r2SCAN gives ScAu2Zn2 (I4/mmm) a cell volume V (10 atoms) of 177.5 Å³.
optB86b-vdW gives CuAl2-type diiron boride a unit cell volume (12 atoms) of 106.1 Å³.